ZrTi3Se8 [Cm] by AM05 (remark: doubtful: it includes the strain energy of another functional's geometry) -> enthalpy of mixing ΔH_mix from the P21/m end members ZrSe2 and TiSe2 13.00 meV atom⁻¹